Calculated properties

Calculations on Hf3S4Se2 (P31m, no. 157) with MACE-MPA-0+D3(BJ) (machine-learned potential) yield a conventional cell volume of 200.9 Å³, a number of atoms in the cell of 9 and a volume per atom of 22.33 Å³.
With LDA, we obtain for beta-GaSe (P63/mmc) a unit cell volume (8 atoms) of 191.1 Å³.
With r2SCAN, we obtain for IrOs2Si4 (I4_1/a, no. 88) a volume of the unit cell of 411.3 Å³ and a number of formula units Z of 4.
Calculations on SnIn4O7 (Pmn2_1, no. 31) with r2SCAN yield a unit cell volume of 428.4 Å³, a number of atoms in the cell of 24 and a volume per atom of 17.85 Å³.